Calculated properties

copper disulphide(112̄0) surface [R3̄m, #166], film thickness 12.7 Å; r2SCAN+D3(BJ)-ATM; density of electronic states g(E) within roughly 0.2 eV on either side of the Fermi level 0.452 states/eV per atom
PtRh₃ [Cmmm, #65]; hybrid DFT (HSE06); density of electronic states g(E) within roughly 0.2 eV on either side of the Fermi level 1.065 states/eV per atom; Fermi velocity averaged over the Fermi surface 5.080 10⁵ m/s
ordered In₀.₅Ga₀.₅As₀.₂₅Sb₀.₇₅ [R3̄m, #166], uniaxial strain ∥ [0001]: -1.5%; hybrid DFT (HSE06) (remark: doubtful); density of electronic states g(E) within roughly 0.2 eV on either side of the Fermi level 0.441 states/eV per atom
Ni₂HfSi₂ [I4/mmm, #139], uniaxial strain ∥ [001]: +1%; hybrid DFT (HSE06); density of electronic states g(E) within roughly 0.2 eV on either side of the Fermi level 0.345 states/eV per atom; strain energy per atom 0.775 meV atom⁻¹; uniaxial stress σ (positive in tension) 1.585 GPa
yttrium diboride [Cmcm, #63]; DFT (LDA); density of electronic states g(E) within roughly 0.2 eV on either side of the Fermi level 0.458 states/eV per atom
MoNi3 [Pmmn], -2.4% biaxial strain in the (010) plane; DFT (r2SCAN); density of electronic states g(E) within roughly 0.2 eV on either side of the Fermi level 0.904 states/eV per atom; strain energy per atom 20.18 meV atom⁻¹; ⟨σ_∥⟩ (tension positive) -11.27 GPa
Hf₃C₂ [P4/mbm, #127]; LAK (remark: doubtful); density of electronic states g(E) within roughly 0.2 eV on either side of the Fermi level 0.568 states/eV per atom
Mo2CoB2 [Immm], +1% biaxial strain in the (001) plane, other dimensions held; DFT (PBEsol); density of electronic states g(E) within roughly 0.2 eV on either side of the Fermi level 0.536 states/eV per atom; strain energy per atom 4.876 meV atom⁻¹; ⟨σ_∥⟩ (tension positive) 7.608 GPa
AlPd₂Mg₂ [Immm, #71]; AM05; density of electronic states g(E) within roughly 0.2 eV on either side of the Fermi level 0.377 states/eV per atom
Al₂Ga₂N₃As [P3m1, #156], (0001)-plane biaxial strain: +2%; rMS-RPBEl; density of electronic states g(E) within roughly 0.2 eV on either side of the Fermi level 0.108 states/eV per atom; strain energy per atom 7.979 meV atom⁻¹; ⟨σ_∥⟩ (tension positive) 4.321 GPa
SnZr₂Ag [I4/mmm, #139]; r2SCAN-L; density of electronic states g(E) within roughly 0.2 eV on either side of the Fermi level 0.828 states/eV per atom; Fermi velocity averaged over the Fermi surface 3.463 10⁵ m/s
MoTiAs₂ [Pmc2₁, #26], uniaxial strain ∥ [001]: +1%; DFT (PBEsol); density of electronic states g(E) within roughly 0.2 eV on either side of the Fermi level 0.448 states/eV per atom; strain energy per atom 0.846 meV atom⁻¹; uniaxial stress σ (positive in tension) 1.707 GPa
Ni₇Mo [Fm3̄m, #225], (001)-plane biaxial strain: -3%; DFT (r2SCAN); density of electronic states g(E) within roughly 0.2 eV on either side of the Fermi level 1.003 states/eV per atom; spin polarization ratio near the Fermi energy -31.59 %; maximum atom-resolved spin moment 0.879 μB; strain energy per atom 18.18 meV atom⁻¹; ⟨σ_∥⟩ (tension positive) -9.317 GPa
Ag₅ScSi [P4/mmm, #123]; DFT (PBEsol); density of electronic states g(E) within roughly 0.2 eV on either side of the Fermi level 0.499 states/eV per atom
MoHfP [P6̄2m, #189]; BEEF-vdW; density of electronic states g(E) within roughly 0.2 eV on either side of the Fermi level 0.397 states/eV per atom
WTaS₃Te [P3m1, #156], uniaxial strain ∥ [11̄00]: +3%; HSE06+D3(BJ); density of electronic states g(E) within roughly 0.2 eV on either side of the Fermi level 0.340 states/eV per atom; strain energy per atom 11.25 meV atom⁻¹; uniaxial stress σ (positive in tension) 6.212 GPa